DFT results

Sc$_{3}$TiRu$_{4}$ intermetallic (P4/mmm, #123) | r2SCAN | formation enthalpy -0.64 eV atom⁻¹
Ti$_{3}$Ir$_{2}$CoAl$_{3}$ intermetallic (P$\bar{6}$2m, #189) | HISS (remark: without LO-TO splitting) | top zone-centre optical mode 405 cm⁻¹
Mg2ZnO3 (Cc), at 600 K | r2SCAN | median free path of the heat carriers 45 nm | v$_{median}$ of heat-carrying phonons 4.0 km s⁻¹ | median heat-carrier lifetime 9.8 ps
CsRb$_{2}$Ag$_{2}$GaSeS$_{3}$ (P2$_{1}$/c, #14) | r2SCAN | incompressibility 18 GPa